Simulation summary

cubic RuCuAl2 in Fm-3m; PBEsol; conventional cell volume (Z = 4): 208.1 Å³; volume per atom: 13.01 Å³
tetragonal NbCoPt2 in I4/mmm; r2SCAN; unit cell volume: 118.0 Å³; number of atoms in the cell: 8; volume per atom: 14.75 Å³
monoclinic C2H4As4O4 in P2_1/m; HSE06+D3; unit-cell volume (28 atoms): 371.3 Å³
monoclinic Pd2Au3Sn2 in C2/m; PET-OMat-S (machine-learned potential); unit-cell volume: 261.5 Å³; number of formula units Z: 2